Computed values

Crystal	Space group	Case	Theory	Result
Ru2CoNi2Al3	R3m	-	PBEsol+DMFT	largest long-lived d-shell local moment in the paramagnetic state 1.673 μ_B; instantaneous d-shell moment (maximum over sites) 1.921 μ_B
MoIr5	Cmmm	pressurized to 16 GPa	PBEsol+DMFT	largest long-lived d-shell local moment in the paramagnetic state 0.082 μ_B; instantaneous d-shell moment (maximum over sites) 1.740 μ_B; effective mass enhancement 1.024
VAgGa2	P4/mmm	-	PBEsol+DMFT	largest long-lived d-shell local moment in the paramagnetic state 0.271 μ_B; instantaneous d-shell moment (maximum over sites) 1.854 μ_B; effective mass enhancement 1.275
Ta2MnPt9	P4/mmm	-	PBEsol+DMFT	largest long-lived d-shell local moment in the paramagnetic state 4.134 μ_B; instantaneous d-shell moment (maximum over sites) 4.207 μ_B